DFT results

When Ni3MgCa4Si8O24 (#5) is calculated with r2SCAN+U and HSE06, the low-frequency dielectric constant is 8.
We ran r²SCAN on BaSc2O(BO3)2 (R32) and found that its low-frequency dielectric constant is 6.
When AgPb2Br5 (C2/c) is calculated with r2SCAN and r2SCAN+rVV10, the low-frequency dielectric constant is 40.
When MgCa2Te3 (#164) is calculated with r²SCAN, the low-frequency dielectric constant is 14.